Simulation summary

| Crystal | Space group | System | Functional | Remark | Result |
|---|---|---|---|---|---|
| tetragonal CoH$_{5}$Sr$_{2}$ | #107 | - | DFT-r2SCAN | - | mean electron mass 1.60 electron masses |
| monoclinic C$_{14}$H$_{11}$CsO$_{4}$ | #15 | - | r²SCAN+rVV10 | - | electron mass within layers 7.3 m_e; electron density of states mass 6.8 m_e; effective density of conduction states at 300 K 4.4e+20 per cm³; distance to the next conduction band 0.00 eV; hole mass 6.1 m_e; hole mass within layers 4.6 m_e |
| rhombohedral Cd$_{3}$Mg$_{2}$S$_{3}$Te$_{2}$ | #160 | (11$\bar{2}$0)-oriented surface, 6.4 Å thick | r²SCAN+D3(BJ) | - | surface electron affinity 3.55 eV |
| tetragonal AsBiCa$_{2}$OSr$_{2}$ | #107 | under biaxial strain of -1.5% in the (110) plane | DFT-r2SCAN | - | median energy of the optical transitions 4.181 eV; energy relative to the unstrained cell 4.742 meV/atom; mean in-plane stress, positive in tension -1.846 GPa |
| Zr2Pt2GaAs | I-42d | on the lattice of Zr2Pt2GaSb | DFT-HSE06 | - | computed band gap 1.36 eV |
| orthorhombic LiSbSr | #62 | - | r²SCAN+rVV10 | - | elastic constant (C11) 72.9 GPa; elastic constant (C12) 18.0 GPa; elastic constant (C13) 19.1 GPa; elastic constant (C22) 83.3 GPa; elastic constant (C23) 25.6 GPa; elastic constant (C33) 56.7 GPa |
| rhombohedral Bi$_{2}$SnTe$_{4}$ | #166 | (10$\bar{1}$7)-oriented surface, a half-occupied layer of Bi$_{2}$SnTe$_{2}$ termination above Te, from the bulk band edges | r²SCAN+rVV10 | - | surface electron affinity 4.09 eV |
| monoclinic PSbSnSr$_{2}$ | #11 | - | HSE06 with spin–orbit coupling | - | undoped Seebeck coefficient (best conducting, 600 K) -592 μV/K; undoped Seebeck coefficient (best conducting, 900 K) -413 μV/K; undoped Seebeck coefficient (second, 600 K) -418 μV/K; undoped Seebeck coefficient (second, 900 K) -266 μV/K; undoped Seebeck coefficient (third, 600 K) -326 μV/K; undoped Seebeck coefficient (third, 900 K) -249 μV/K |
| o-HfO$_{2}$ | #29 | complex of an O vacancy defect and Sr incorporated on the Hf sublattice | DFT-r2SCAN | the host may rearrange around Sr_Hf–v_O(+2) | binding energy (positive if they attract) (Sr_Hf(0) + v_O(+2) → Sr_Hf–v_O(+2)) 0.89 eV |
| monoclinic Cu$_{2}$Na$_{2}$PuS$_{4}$ | #12 | - | DFT-r2SCAN | - | quadrupole coupling size (Cu) 4.54 MHz; highest NQR line (Cu) 2.49 MHz |
| 6H-CdI2 | P-3m1 | - | r²SCAN+rVV10 | - | mean Bader basin volume (Cd) 18.6 Å³; mean Bader basin volume (I) 44.4 Å³ |
| MgAuP | P3m1 | - | DFT-r2SCAN | - | computed band gap 0.00 eV |
| tetragonal Li$_{8}$N$_{2}$Te | #109 | Eu incorporated on the Li sublattice, at (0, 0.15, 0.18) on the 8b Wyckoff position | r²SCAN with HSE06 band edges | - | transition level above valence band (+2/+1) 0.93 eV; transition level below conduction band (+2/+1) 2.45 eV; transition level above valence band (+1/0) 3.13 eV; transition level below conduction band (+1/0) 0.26 eV |
| cubic CoGeRuTi | #216 | - | DFT-r2SCAN | - | states at the Fermi level 0.34 per eV per atom |
| trigonal As$_{2}$HfSn$_{2}$Zr$_{3}$ | #156 | - | SevenNet-0 (machine-learned potential) | - | lowest optical phonon at the zone centre (negative if imaginary) 52.87 cm⁻¹ |
| monoclinic BaCs$_{2}$Se$_{4}$Th | #10 | - | r²SCAN with spin–orbit coupling | - | valence spin splitting 0.00 meV; valence spin splitting coefficient α 0.00 eV Å; conduction spin splitting 0.00 meV; conduction spin splitting coefficient α 0.00 eV Å |